| formula | space group | case | theory | remark | result |
|---|---|---|---|---|---|
| TiIn$_2$FeO$_6$ | P1 | - | r²SCAN+U | - | Bader partial charge averaged over Fe sites 1.48 e; Bader partial charge averaged over In sites 1.97 e; Bader partial charge averaged over Ti sites 2.38 e; Bader partial charge averaged over O sites -1.30 e |
| Ga$_2$Pt$_2$YLi | P$\bar{3}$m1 | - | r2SCAN | - | mean Bader atomic volume of lithium 3.3 Å^3; mean Bader atomic volume of yttrium 15.1 Å^3; mean Bader atomic volume of platinum 27.7 Å^3; mean Bader atomic volume of gallium 15.5 Å^3 |
| ordered Ge$_{0.4375}$Si$_{0.5625}$ | Pm | - | r2SCAN | - | E$_f$ 0.0 eV per atom |
| Ga$_3$MgBa | I$\bar{4}$m2 | neutral boron interstitial ($\mathrm{B_{i}}$), 25-atom cell, μ$_i$ = μ$_i$(pure element) | HSE06 | doubtful: it includes the strain energy of another functional's geometry | E$_{form}$ 2.3 eV |
| Bi$_4$Ag$_2$Mg$_2$Sr$_3$ | P$\bar{3}$m1 | -1.2% (0001) biaxial strain | vdW-DF2 | - | elastic strain energy 2.785 meV per atom; ⟨σ$_∥$⟩ (tension positive) -1.077 GPa |
| GaPd$_2$SrP | I4mm | - | PET-OMAD-S (machine-learned potential) | - | E$_f$ -0.8 eV per atom |
| ErCl$_3$O$_{12}$ | P6$_3$/m | - | r2SCAN | - | shear modulus G 20.4 GPa; modulus of elasticity 51.4 GPa; Poisson's ratio (μ) 0.26; calculated density 3.78 g/cm³; K 28.8 GPa; A$_U$ 2.0 |
| Mg$_2$CaS$_3$ | C2/m | - | WC | - | E$_f$ -1.8 eV per atom |